Calculated properties

1. Al$_{4}$CoNb$_{4}$Pt$_{3}$ (space group Pm, monoclinic): r2SCAN meta-GGA mean bond length between the Al site and its 9 nearest neighbours 2.619 Å